Simulation summary

According to PET-OMAD-S (machine-learned potential), TiWSi2C4 (P3m1) has a lowest optical phonon at the zone centre (negative if imaginary) of 90.32 cm⁻¹. According to r²SCAN, Ag2Au4Ga3 (Cmce) has an electrons per atom (filled shells, Ag 4d) of 9.9, a band centre from the Fermi level (filled shells, Ag 4d) of -4.49 eV, an electrons per atom (filled shells, Au 5d) of 9.6, a band centre from the Fermi level (filled shells, Au 5d) of -5.14 eV, an electrons per atom (filled shells, Ga 4s) of 1.3 and a band centre from the Fermi level (filled shells, Ga 4s) of -6.71 eV.